Calculated properties

According to r2SCAN+rVV10, rhombohedral CdTi2Si2N5 (No. 166) has a unit cell volume (hexagonal axes, 30 atoms) of 346.8 Å³.
According to r2SCAN+rVV10, tetragonal La2BiN (No. 129) has a unit-cell volume (Z = 2) of 219.8 Å³.
At the r2SCAN+rVV10 level, orthorhombic Sn2HfSiO8 (No. 65) shows a conventional cell volume (Z = 2) of 263.1 Å³ and a volume per atom of 10.96 Å³.
At the r2SCAN+rVV10 level, monoclinic HfTaSe4 (No. 12) shows a unit cell volume (12 atoms) of 281.9 Å³.